Q: What does r2SCAN meta-GGA give for monoclinic Pb<sub>3</sub>SnGe<sub>2</sub>Si<sub>2</sub> (C2)?
A: The average distance from Sn to its 4 nearest neighbors is 2.737 Å and the average distance from Pb to its 4 nearest neighbors is 2.829 Å.